First-principles data

Task: estimate the r2SCAN result for Hf6Co4Cu5Au (Amm2).
Answer: maximum first-shell Hf–neighbour separation r_max 2.596 Å